We ran r2SCAN+rVV10 on Bi$_{2}$In$_{4}$CaBaSb$_{2}$ (space group R$\bar{3}$m, no. 166) and found that its cell volume V (hexagonal axes) is 1036 Å³ and its number of atoms in the cell is 30.
We ran rigid-ion Morse (force field) on ZrGeO4 (space group Pmmm) and found that its cell volume V is 135.0 Å³ and its number of formula units Z is 2.